{"formula": "YMnAl", "sg": "Imma, no. 74", "xc": "DFT (r2SCAN)", "plasma frequency [eV]": 3.66, "rms Fermi velocity [×10⁵ m/s]": 3.56, "resistivity times mean free path [×10⁻¹⁶ Ω m²]": 14.6, "lowest plasma frequency [eV]": 3.41, "highest plasma frequency [eV]": 3.87, "resistivity times mean free path along best axis [×10⁻¹⁶ Ω m²]": 13.6}
{"formula": "Hf6FeGa2", "sg": "P-62m, no. 189", "xc": "DFT (r2SCAN)", "plasma frequency [eV]": 3.17, "rms Fermi velocity [×10⁵ m/s]": 2.71, "resistivity times mean free path [×10⁻¹⁶ Ω m²]": 15.7, "lowest plasma frequency [eV]": 1.77, "highest plasma frequency [eV]": 4.88, "resistivity times mean free path along best axis [×10⁻¹⁶ Ω m²]": 7.89}
{"formula": "RbH2TeCl8", "sg": "P-1, no. 2", "xc": "r²SCAN+rVV10", "plasma frequency [eV]": 1.15, "rms Fermi velocity [×10⁵ m/s]": 2.18, "resistivity times mean free path [×10⁻¹⁶ Ω m²]": 81.9, "lowest plasma frequency [eV]": 0.08, "highest plasma frequency [eV]": 1.98, "resistivity times mean free path along best axis [×10⁻¹⁶ Ω m²]": 27.5}
{"formula": "Ru2Rh6Pt", "sg": "C2/m, no. 12", "xc": "DFT (r2SCAN)", "plasma frequency [eV]": 6.28, "rms Fermi velocity [×10⁵ m/s]": 4.44, "resistivity times mean free path [×10⁻¹⁶ Ω m²]": 6.06, "lowest plasma frequency [eV]": 5.76, "highest plasma frequency [eV]": 6.55, "resistivity times mean free path along best axis [×10⁻¹⁶ Ω m²]": 5.70}
{"formula": "Fe14RuIr", "sg": "Cmmm, no. 65", "xc": "DFT (r2SCAN)", "plasma frequency [eV]": 4.73, "rms Fermi velocity [×10⁵ m/s]": 3.93, "resistivity times mean free path [×10⁻¹⁶ Ω m²]": 10.1, "lowest plasma frequency [eV]": 4.28, "highest plasma frequency [eV]": 5.03, "resistivity times mean free path along best axis [×10⁻¹⁶ Ω m²]": 8.31}
{"formula": "Sr3PtZn3", "sg": "C2/m, no. 12", "xc": "DFT (r2SCAN)", "plasma frequency [eV]": 2.98, "rms Fermi velocity [×10⁵ m/s]": 3.87, "resistivity times mean free path [×10⁻¹⁶ Ω m²]": 24.8, "lowest plasma frequency [eV]": 2.23, "highest plasma frequency [eV]": 3.49, "resistivity times mean free path along best axis [×10⁻¹⁶ Ω m²]": 19.0}
{"formula": "Na3PoS2", "sg": "Ibam, no. 72", "xc": "r²SCAN+rVV10", "plasma frequency [eV]": 1.61, "rms Fermi velocity [×10⁵ m/s]": 2.19, "resistivity times mean free path [×10⁻¹⁶ Ω m²]": 68.4, "lowest plasma frequency [eV]": 0.42, "highest plasma frequency [eV]": 2.70, "resistivity times mean free path along best axis [×10⁻¹⁶ Ω m²]": 29.5}
{"formula": "Cu13Ge2", "sg": "P-1, no. 2", "xc": "DFT (r2SCAN)", "plasma frequency [eV]": 5.94, "rms Fermi velocity [×10⁵ m/s]": 7.82, "resistivity times mean free path [×10⁻¹⁶ Ω m²]": 11.4, "lowest plasma frequency [eV]": 5.69, "highest plasma frequency [eV]": 6.23, "resistivity times mean free path along best axis [×10⁻¹⁶ Ω m²]": 10.4}
{"formula": "ScZr2Al", "sg": "I4/mmm", "xc": "DFT (r2SCAN)", "plasma frequency [eV]": 3.59, "rms Fermi velocity [×10⁵ m/s]": 3.61, "resistivity times mean free path [×10⁻¹⁶ Ω m²]": 14.8, "lowest plasma frequency [eV]": 2.80, "highest plasma frequency [eV]": 3.93, "resistivity times mean free path along best axis [×10⁻¹⁶ Ω m²]": 12.1}
{"formula": "Y8P4Se3", "sg": "C2/m", "xc": "DFT (r2SCAN)", "plasma frequency [eV]": 2.99, "rms Fermi velocity [×10⁵ m/s]": 4.26, "resistivity times mean free path [×10⁻¹⁶ Ω m²]": 26.7, "lowest plasma frequency [eV]": 2.75, "highest plasma frequency [eV]": 3.18, "resistivity times mean free path along best axis [×10⁻¹⁶ Ω m²]": 23.8}
{"formula": "Mg8Ni", "sg": "I4/mmm", "xc": "DFT (r2SCAN)", "plasma frequency [eV]": 5.66, "rms Fermi velocity [×10⁵ m/s]": 8.43, "resistivity times mean free path [×10⁻¹⁶ Ω m²]": 14.3, "lowest plasma frequency [eV]": 5.50, "highest plasma frequency [eV]": 5.74, "resistivity times mean free path along best axis [×10⁻¹⁶ Ω m²]": 14.1}
{"formula": "Hf2TaZn6", "sg": "P6/mmm, no. 191", "xc": "DFT (r2SCAN)", "plasma frequency [eV]": 3.71, "rms Fermi velocity [×10⁵ m/s]": 3.88, "resistivity times mean free path [×10⁻¹⁶ Ω m²]": 14.8, "lowest plasma frequency [eV]": 3.23, "highest plasma frequency [eV]": 4.51, "resistivity times mean free path along best axis [×10⁻¹⁶ Ω m²]": 10.3}